First-principles data

compound  symmetry  system  functional  remark  result
InGa7O12  P-1  N on O's site, site 2i at 0.46 0.19 0.97, in the growth that favours it most  r2SCAN with HSE06 band edges  -  formation energy (charge +1, Fermi level at VBM) 1.88 eV; formation energy (charge 0, Fermi level at VBM) 2.98 eV; formation energy (charge -1, Fermi level at VBM) 4.74 eV
ordered Sc₀.₅Al₀.₅N  Pmc2₁  O incorporated on the N sublattice, 2b (0.5 0.36 0.1), allowed μi giving the lowest defect E_form  r2SCAN with HSE06 band edges  -  formation energy (charge +1, Fermi level at VBM) -2.54 eV; formation energy (charge -1, Fermi level at VBM) 5.04 eV
CaAlO(BO3)  Ccc2  Li on Ca's site, in the growth that favours it most  r2SCAN with HSE06 band edges  further charges may be stable  formation energy (charge +1, Fermi level at VBM) 2.28 eV; formation energy (charge 0, Fermi level at VBM) 2.27 eV; formation energy (charge -1, Fermi level at VBM) 4.47 eV
Pb₂O₃  P2₁/c  N incorporated on the O sublattice, 4e site (0.06, 0.07, 0.36), in equilibrium with the decomposition products of the host  r2SCAN with HSE06 band edges  further charges may be stable  formation energy (charge +1, Fermi level at VBM) 4.24 eV; formation energy (charge -1, Fermi level at VBM) 5.80 eV
ZnGaAsS  R3m  H interstitial, in the growth environment that most promotes this defect  r2SCAN with HSE06 band edges  -  formation energy (charge +1, Fermi level at VBM) 1.08 eV; formation energy (charge -1, Fermi level at VBM) 3.31 eV
SrTe₂F₁₀  C2/c  La incorporated on the Sr sublattice, in the growth environment that most promotes this defect  r2SCAN+rVV10 with HSE06 band edges  -  formation energy (charge +1, Fermi level at VBM) -2.54 eV; formation energy (charge 0, Fermi level at VBM) 2.10 eV; formation energy (charge -1, Fermi level at VBM) 6.45 eV
brannerite-type ZnV₂O₆  C2/m  O self-interstitial, in the growth environment that most promotes this defect  r2SCAN with HSE06 band edges  further charges may be stable  formation energy (charge +2, Fermi level at VBM) -0.30 eV; formation energy (charge +1, Fermi level at VBM) 1.11 eV; formation energy (charge 0, Fermi level at VBM) 2.47 eV; formation energy (charge -1, Fermi level at VBM) 5.81 eV; formation energy (charge -2, Fermi level at VBM) 7.88 eV
berndtite (SnS₂)  P3̄m1  S self-interstitial, in the growth environment that most promotes this defect  r2SCAN+rVV10 with HSE06 band edges  further charges may be stable  formation energy (charge +4, Fermi level at VBM) -2.59 eV; formation energy (charge +3, Fermi level at VBM) -1.75 eV; formation energy (charge +2, Fermi level at VBM) -0.94 eV; formation energy (charge +1, Fermi level at VBM) 0.40 eV; formation energy (charge 0, Fermi level at VBM) 1.30 eV